Within DFT-r2SCAN, a random alloy of MnAl0.25Ir0.75 in P4/mmm is found to have a ΔH_mix of -70.0 meV atom⁻¹, an interaction parameter of mixing Ω_mix of -0.747 eV per shared site, a total spin moment per atom of 0.00 μB per atom, a crystal density of 12.39 g/cm^3 and a relative volume deviation from Vegard's law of 1.1 %.